At the HSE06 hybrid DFT level, C₁₁H₁₄N₃O₅P [#2] shows a calculated least direct gap of 5.19 eV and a calculated band gap with spin-orbit coupling of 5.14 eV.

At the r2SCAN meta-GGA level, AlCCoMn₂ [#123] shows a volume of 11.7 Å³/atom.

At the r2SCAN meta-GGA level, GdCmCd₄ [#191] shows a largest atomic moment of 7.35 μB, a magnetisation of 1.21 T, a size of the spin polarisation at Fermi level of 27 % and a lead of parallel spins over the best other order of 5 meV per magnetic atom.

At the r2SCAN meta-GGA level, CaAg5SbO6 [P-31c] shows a nearest neighbours (Sb–O) of 2.00 Å, a nearest neighbours (Ag–O) of 2.10 Å and a nearest neighbours (Ca–O) of 2.34 Å.

According to r²SCAN+rVV10, C₄H₁₂AuN [#129] has a mean Bader basin volume (N) of 7.2 Å³, a mean Bader basin volume (H) of 5.5 Å³, a mean Bader basin volume (Au) of 41.2 Å³ and a mean Bader basin volume (C) of 8.9 Å³.

At the r2SCAN meta-GGA level, Fe₄NiW [#216] shows an elastic constant (C11) of 254 GPa, an elastic constant (C12) of 104 GPa and an elastic constant (C44) of 129 GPa.

At the r2SCAN meta-GGA level, Rh₃Sc₂Si₅ [#72] shows a plasma frequency of 2.56 eV, a rms Fermi velocity of 3.34 ×10⁵ m/s, a resistivity times mean free path of 27.3 ×10⁻¹⁶ Ω m², a lowest plasma frequency of 2.23 eV, a highest plasma frequency of 2.80 eV and a resistivity times mean free path along best axis of 22.5 ×10⁻¹⁶ Ω m².

At the r2SCAN meta-GGA level, GaP₁₈Sb₁₈Sc₃₅ [#156] (NSP calculation) shows a density of 4.61 g/cm³, a cohesive energy of 4.81 eV/atom and a states at Fermi level of 0.275 per eV per atom.

According to r2SCAN meta-GGA, Rh₂VZn [#47] has an elastic constant (C44) of 112 GPa, an elastic constant (C55) of 123 GPa and an elastic constant (C66) of 116 GPa.

At the r²SCAN+U level, Ga₂Mo₃O₁₂ [#14] shows a density of 3.87 g/cm³ and an energy above competing phases of -2 meV/atom.

According to r2SCAN meta-GGA, NiPd6Zn2 [P42/mnm] has a field gradient Vzz (Ni) of 3.87 ×10²¹ V/m², a field gradient's asymmetry (Ni) of 0.64, a quadrupole coupling size (Ni) of 15.2 MHz, a highest NQR line (Ni) of 8.08 MHz, a field gradient Vzz (Zn) of -0.93 ×10²¹ V/m² and a field gradient's asymmetry (Zn) of 0.76.

At the r2SCAN meta-GGA level, a (112̄0)-oriented RhRu₅ surface [#187] (8.1 Å thick) shows a work function of 4.41 eV.

According to r²SCAN+U, Ga₆Ni₁₇O₂₆ [#1] has a volume of 9.6 Å³/atom.

At the PET-OMat-S (machine-learned potential) level, Co₂LiSi [#225] shows a longitudinal speed of sound in a polycrystal of 7.175 km/s, a transverse speed of sound in a polycrystal of 4.264 km/s and an elastic Debye temperature of 647.8 K.

According to r²SCAN+U, GdMnO₃Rb [#63] has a mean electron mass of 0.55 m_e.

At the r2SCAN meta-GGA level, a (110)-oriented GeO₄Pb surface [#88] shows a surface energy of 0.94 J/m2.